1. gallium aluminum telluride GaAlTe₃ (space group Cc, monoclinic): r2SCAN+rVV10 and r2SCAN Froehlich coupling parameter of the electron polaron 0.385, binding energy of the electron polaron 8.5 meV, polaron-renormalized electron effective mass 0.25 m_0, hole Fröhlich coupling constant 0.551, hole polaron binding energy 13 meV, averaged LO-phonon energy ELO 22 meV
2. Al₉Si₂O₁₆(BO₃) (space group Cm, monoclinic): DFT-r2SCAN Froehlich coupling parameter of the electron polaron 1.87, binding energy of the electron polaron 180 meV, polaron-renormalized electron effective mass 0.65 m_0, hole Fröhlich coupling constant 9.51, averaged LO-phonon energy ELO 94 meV
3. ZnTaO3F (space group P-1): DFT-r2SCAN Froehlich coupling parameter of the electron polaron 4.60, binding energy of the electron polaron 310 meV, averaged LO-phonon energy ELO 64 meV
4. spinel trizirconium tetranitride: DFT-r2SCAN Froehlich coupling parameter of the electron polaron 0.816, binding energy of the electron polaron 61 meV, polaron-renormalized electron effective mass 0.40 m_0, hole Fröhlich coupling constant 1.20, hole polaron binding energy 90 meV, m* (hole polaron) 0.89 m_0
5. RbBe₂(BO₃)F₂ (rubidium beryllium fluoroborate) (space group R3̄c, rhombohedral): DFT-r2SCAN Froehlich coupling parameter of the electron polaron 3.42, binding energy of the electron polaron 196 meV, polaron-renormalized electron effective mass 1.2 m_0, averaged LO-phonon energy ELO 54 meV
6. Cu₂ZnSiSe₂S₂ (space group Fmm2, orthorhombic): DFT-r2SCAN Froehlich coupling parameter of the electron polaron 0.294, binding energy of the electron polaron 10 meV, polaron-renormalized electron effective mass 0.20 m_0, hole Fröhlich coupling constant 0.566, hole polaron binding energy 19 meV
7. ordered BaAgAs₀.₅P₀.₅ (space group P6̄m2, hexagonal): r2SCAN+rVV10 and r2SCAN Froehlich coupling parameter of the electron polaron 0.801, binding energy of the electron polaron 18 meV, polaron-renormalized electron effective mass 0.54 m_0, hole Fröhlich coupling constant 0.494, hole polaron binding energy 11 meV, m* (hole polaron) 0.21 m_0
8. barium bismuth fluoride BaBi₂F₁₂ (space group P1, triclinic): r2SCAN+rVV10 and r2SCAN Froehlich coupling parameter of the electron polaron 6.68, hole Fröhlich coupling constant 27.3, averaged LO-phonon energy ELO 29 meV
9. Be3(PO4)2·2H2O (space group C2/c): DFT-r2SCAN Froehlich coupling parameter of the electron polaron 2.26, binding energy of the electron polaron 210 meV, polaron-renormalized electron effective mass 0.86 m_0, averaged LO-phonon energy ELO 90 meV
10. wurtzite CdS (space group P63mc): r2SCAN+rVV10 and r2SCAN Froehlich coupling parameter of the electron polaron 0.538, binding energy of the electron polaron 20 meV, polaron-renormalized electron effective mass 0.17 m_0, hole Fröhlich coupling constant 1.26, hole polaron binding energy 47 meV, m* (hole polaron) 1.3 m_0
11. δ-holmium sesquisulfide: DFT-r2SCAN Froehlich coupling parameter of the electron polaron 1.58, binding energy of the electron polaron 58 meV, polaron-renormalized electron effective mass 0.80 m_0, hole Fröhlich coupling constant 1.92, hole polaron binding energy 71 meV, m* (hole polaron) 1.3 m_0
12. RbCd(NO₂)₃ (space group R3, rhombohedral): DFT-r2SCAN Froehlich coupling parameter of the electron polaron 15.9, hole Fröhlich coupling constant 7.31, averaged LO-phonon energy ELO 28 meV
13. calcium hafnium tin nitride Ca₂HfSnN₄ (space group P2/m, monoclinic): DFT-r2SCAN Froehlich coupling parameter of the electron polaron 1.12, binding energy of the electron polaron 74 meV, polaron-renormalized electron effective mass 0.51 m_0, hole Fröhlich coupling constant 1.38, hole polaron binding energy 93 meV, averaged LO-phonon energy ELO 66 meV
14. zircon-type YAsO4 (space group I41/amd): DFT-r2SCAN Froehlich coupling parameter of the electron polaron 2.00, binding energy of the electron polaron 134 meV, polaron-renormalized electron effective mass 0.71 m_0, hole Fröhlich coupling constant 5.59, averaged LO-phonon energy ELO 65 meV
15. ZnGa4As4S (space group R3m): DFT-r2SCAN Froehlich coupling parameter of the electron polaron 0.108, binding energy of the electron polaron 3.8 meV, polaron-renormalized electron effective mass 0.076 m_0, hole Fröhlich coupling constant 0.280, hole polaron binding energy 10 meV
16. cesium lutetium chloride Cs₃Lu₂Cl₉ (space group R3̄c, rhombohedral): r2SCAN+rVV10 and r2SCAN Froehlich coupling parameter of the electron polaron 8.04, averaged LO-phonon energy ELO 20 meV
17. lithium gallium silicide LiGaSi (space group F4̄3m, cubic): DFT-r2SCAN Froehlich coupling parameter of the electron polaron 0.074, binding energy of the electron polaron 3.2 meV, polaron-renormalized electron effective mass 0.30 m_0, hole Fröhlich coupling constant 0.061, hole polaron binding energy 2.6 meV, m* (hole polaron) 0.19 m_0
18. MgZn₂SeO₆ (space group C2/c, monoclinic): DFT-r2SCAN Froehlich coupling parameter of the electron polaron 1.49, binding energy of the electron polaron 95 meV, polaron-renormalized electron effective mass 0.43 m_0, averaged LO-phonon energy ELO 63 meV
19. SrSnGeO₅ (space group C2/c, monoclinic): DFT-r2SCAN Froehlich coupling parameter of the electron polaron 2.00, binding energy of the electron polaron 110 meV, polaron-renormalized electron effective mass 0.51 m_0, hole Fröhlich coupling constant 6.95, averaged LO-phonon energy ELO 53 meV
20. silver cadmium aluminum selenide AgCd₂AlSe₄ (space group I4̄2m, tetragonal): r2SCAN+rVV10 and r2SCAN Froehlich coupling parameter of the electron polaron 0.437, binding energy of the electron polaron 11 meV, polaron-renormalized electron effective mass 0.14 m_0, hole Fröhlich coupling constant 1.26, hole polaron binding energy 32 meV, averaged LO-phonon energy ELO 26 meV
21. lanthanum molybdenum oxide La₂MoO₆ (space group P2₁/c, monoclinic): DFT-r2SCAN Froehlich coupling parameter of the electron polaron 4.09, binding energy of the electron polaron 277 meV, polaron-renormalized electron effective mass 6.1 m_0, hole Fröhlich coupling constant 6.09, averaged LO-phonon energy ELO 64 meV
22. Cs2PdI2Cl4 (space group I4/mmm): r2SCAN+rVV10 and r2SCAN Froehlich coupling parameter of the electron polaron 1.83, binding energy of the electron polaron 23 meV, polaron-renormalized electron effective mass 0.34 m_0, hole Fröhlich coupling constant 3.55, hole polaron binding energy 46 meV
23. K₃BP₂ (space group C2/c, monoclinic): r2SCAN+rVV10 and r2SCAN Froehlich coupling parameter of the electron polaron 2.72, binding energy of the electron polaron 70 meV, polaron-renormalized electron effective mass 1.3 m_0, hole Fröhlich coupling constant 3.57, hole polaron binding energy 93 meV, m* (hole polaron) 3.0 m_0
24. Sr2GeO4 (space group Fddd): DFT-r2SCAN Froehlich coupling parameter of the electron polaron 2.17, binding energy of the electron polaron 121 meV, polaron-renormalized electron effective mass 0.62 m_0, averaged LO-phonon energy ELO 54 meV
25. tin tantalum vanadium oxide SnTaV₃O₁₂ (space group R3c, rhombohedral): DFT-r2SCAN Froehlich coupling parameter of the electron polaron 4.70, binding energy of the electron polaron 353 meV, averaged LO-phonon energy ELO 70 meV
26. hexagonal samarium orthophosphate: DFT-r2SCAN Froehlich coupling parameter of the electron polaron 3.19, binding energy of the electron polaron 198 meV, polaron-renormalized electron effective mass 1.5 m_0, hole Fröhlich coupling constant 7.05, averaged LO-phonon energy ELO 59 meV
27. Rb₂ZrF₆ (rubidium hexafluorozirconate) (space group P3̄m1, trigonal): DFT-r2SCAN Froehlich coupling parameter of the electron polaron 15.6, averaged LO-phonon energy ELO 34 meV
28. Er(OH)3 (space group P63/m): DFT-r2SCAN Froehlich coupling parameter of the electron polaron 2.86, binding energy of the electron polaron 186 meV, polaron-renormalized electron effective mass 1.0 m_0, hole Fröhlich coupling constant 4.22, hole polaron binding energy 276 meV, averaged LO-phonon energy ELO 63 meV
29. Ba₂Ca₂BiAsO (space group I4mm, tetragonal): r2SCAN+rVV10 and r2SCAN Froehlich coupling parameter of the electron polaron 0.882, binding energy of the electron polaron 21 meV, polaron-renormalized electron effective mass 0.23 m_0, hole Fröhlich coupling constant 1.10, hole polaron binding energy 27 meV, m* (hole polaron) 0.38 m_0
30. NbOF₃ (niobium oxide trifluoride) (space group Cmcm, orthorhombic): r2SCAN+rVV10 and r2SCAN Froehlich coupling parameter of the electron polaron 3.95, binding energy of the electron polaron 252 meV, hole Fröhlich coupling constant 5.77, averaged LO-phonon energy ELO 64 meV
31. Bi₂Te₂Se (space group P2₁/m, monoclinic): r2SCAN+rVV10 and r2SCAN Froehlich coupling parameter of the electron polaron 0.561, binding energy of the electron polaron 7.7 meV, polaron-renormalized electron effective mass 0.16 m_0, averaged LO-phonon energy ELO 14 meV
32. YMgScS4 (space group Imma): DFT-r2SCAN Froehlich coupling parameter of the electron polaron 1.47, binding energy of the electron polaron 66 meV, polaron-renormalized electron effective mass 0.73 m_0, hole Fröhlich coupling constant 2.02, hole polaron binding energy 92 meV, m* (hole polaron) 1.5 m_0